Simulation summary

crystal & symmetry & theory & ρ [g cm⁻³] & signed distance to the hull of all other phases (positive above) [meV/atom] & crystal binding energy relative to isolated atoms [eV atom⁻¹] & electronic DOS g(EF) [per eV per atom] \\
\hline
copper indium sulfide (Cu5In4S9) & C2 & PBE & 4.60 & -2 & 3.49 & 0.33 \\